Simulation summary

[HSE06] Sr2Pt4BiAs3 [No. 115]: calculated band gap with spin-orbit coupling = 0.00 eV
[HSE06] ordered Mg0.5Cd0.5O [No. 160], F_O defect, at (0, 0, 0.89), Wyckoff 3a: transition level above valence band (+1/0) = 2.11 eV, transition level below conduction band (+1/0) = 0.06 eV
[WC] hexagonal BaF2: hole mass (harmonic mean over directions) = 2.278 m_e, median energy of the optical transitions = 12.31 eV
[r²SCAN with HSE06 band edges] Ag2GeS3 [No. 36], V_S defect, Wyckoff position 8b at (0.16, 0.2, 0.39), most favourable chemical potential limit for the defect (remark: further charges may be stable): formation energy with Fermi level at valence band top (charge 0) = 0.84 eV
[r2SCAN] Zr3TiSn4O12 [No. 148]: volume = 17.7 Å³ per atom
[PET-OMat-S (machine-learned potential)] BiIn3Sb2Te9 [No. 8], nanosheet, 1L nanosheet (remark: doubtful: it includes the strain energy of another functional's geometry): formation energy = -0.20 eV per atom
[r2SCAN] Mg3Pt12In [No. 123]: formation energy = -0.58 eV per atom
[r2SCAN] CuAl0.75In0.25Se2 [No. 122], random substitutional alloy: volume = 22.3 Å³ per atom